Simulation summary

| formula | symmetry | system | theory | result |
|---|---|---|---|---|
| tetragonal SrY₂BeO₅ | #140 | - | PBEsol, harmonic | ratio of the lowest phonon gap's upper edge to its lower (1 if there is no gap) by PBEsol 1.02; zero-point energy by PBEsol 65.5 meV per atom; vibrational entropy at 298 K by PBEsol 172.8 J/(mol K) |
| vacancy-ordered double perovskite Cs₂TeI₆ | - | element: Cs | PBEsol, harmonic | ratio of the lowest phonon gap's upper edge to its lower (1 if there is no gap) by PBEsol 1.61; zero-point energy by PBEsol 11.3 meV per atom; vibrational entropy at 298 K by PBEsol 549.9 J/(mol K); harmonic heat capacity at 298 K by PBEsol 222.3 J/(mol K); mean frequency of Cs's vibrations by PBEsol 35 cm⁻¹ |
| half-Heusler LuAuSn | - | element: Au | PBEsol, harmonic | ratio of the lowest phonon gap's upper edge to its lower (1 if there is no gap) by PBEsol 1.07; zero-point energy by PBEsol 20.9 meV per atom; vibrational entropy at 298 K by PBEsol 126.9 J/(mol K); mean frequency of Au's vibrations by PBEsol 100 cm⁻¹; mean force constant of Au by PBEsol 131 N/m; root-mean-square displacement of Au along one axis at 0 K by PBEsol 0.0319 Å |
| tetragonal Tl₂Cu₂HfTe₄ | #132 | element: Tl | PBEsol, harmonic | ratio of the lowest phonon gap's upper edge to its lower (1 if there is no gap) by PBEsol 1.08; zero-point energy by PBEsol 17.4 meV per atom; vibrational entropy at 298 K by PBEsol 460.8 J/(mol K); mean frequency of Tl's vibrations by PBEsol 33 cm⁻¹; mean force constant of Tl by PBEsol 15 N/m; root-mean-square displacement of Tl along one axis at 0 K by PBEsol 0.0533 Å |
| orthorhombic WGe₂ | #62 | element: Ge | PBEsol, harmonic | ratio of the lowest phonon gap's upper edge to its lower (1 if there is no gap) by PBEsol 1; zero-point energy by PBEsol 34.9 meV per atom; vibrational entropy at 298 K by PBEsol 89.1 J/(mol K); mean frequency of Ge's vibrations by PBEsol 203 cm⁻¹; mean force constant of Ge by PBEsol 189 N/m; root-mean-square displacement of Ge along one axis at 0 K by PBEsol 0.0357 Å |
| monoclinic LaCF | #12 | - | PBEsol, harmonic | ratio of the lowest phonon gap's upper edge to its lower (1 if there is no gap) by PBEsol 1.05; zero-point energy by PBEsol 55.6 meV per atom; vibrational entropy at 298 K by PBEsol 78.0 J/(mol K); harmonic heat capacity at 298 K by PBEsol 62.7 J/(mol K) |
| trigonal Li₂ScCuSb₂ | #156 | element: Sb | PBEsol, harmonic | ratio of the lowest phonon gap's upper edge to its lower (1 if there is no gap) by PBEsol 1.16; zero-point energy by PBEsol 36.7 meV per atom; vibrational entropy at 298 K by PBEsol 192.0 J/(mol K); mean frequency of Sb's vibrations by PBEsol 116 cm⁻¹; mean force constant of Sb by PBEsol 119 N/m; root-mean-square displacement of Sb along one axis at 0 K by PBEsol 0.0382 Å |
| tetragonal NaInTe₂ | #140 | element: Na | PBEsol, harmonic | ratio of the lowest phonon gap's upper edge to its lower (1 if there is no gap) by PBEsol 1; zero-point energy by PBEsol 17.4 meV per atom; vibrational entropy at 298 K by PBEsol 194.4 J/(mol K); mean frequency of Na's vibrations by PBEsol 89 cm⁻¹; mean force constant of Na by PBEsol 12 N/m; root-mean-square displacement of Na along one axis at 0 K by PBEsol 0.0955 Å |